Simulation summary

compound, symmetry, theory, result
Cu11V6O26, P-1, r2SCAN, volume of the conventional unit cell (Z = 1) 489.3 Å³; volume per atom 11.38 Å³
Bi2Mg2KRb, No. 99, PBEsol, volume of the conventional unit cell 204.8 Å³; number of atoms in the cell 6
InK2, No. 191, WC, volume of the conventional unit cell (3 atoms) 117.1 Å³; volume per atom 39.05 Å³
Al5InSb6, No. 21, r2SCAN, volume of the conventional unit cell (Z = 2) 729.6 Å³
TlKBr2, No. 166, r2SCAN+rVV10, volume of the conventional unit cell (hexagonal axes) 426.7 Å³; number of atoms in the cell 12; volume per atom 35.56 Å³
Ga4InPAs4, No. 160, GFN1-xTB (tight binding), volume of the conventional unit cell (hexagonal axes) 718.3 Å³; number of formula units Z 3
Na3FeP2O8, No. 12, r2SCAN, volume of the conventional unit cell 316.1 Å³; number of atoms in the cell 28; volume per atom 11.29 Å³
Ga2IrSc, No. 11, r2SCAN+SOC, volume of the conventional unit cell 133.7 Å³; number of atoms in the cell 8
Cd2Cs2O3, No. 12, r2SCAN+rVV10, volume of the conventional unit cell 590.2 Å³; number of formula units Z 4; volume per atom 21.08 Å³
Ga3As2Se, No. 164, r2SCAN, volume of the conventional unit cell 115.9 Å³; number of atoms in the cell 6
Sn3CSi6, No. 8, PET-OMAD-S (machine-learned potential), volume of the conventional unit cell (20 atoms) 429.8 Å³
C7H4Br2Se, P21/m, rVV10, volume of the conventional unit cell (Z = 2) 396.9 Å³; volume per atom 14.18 Å³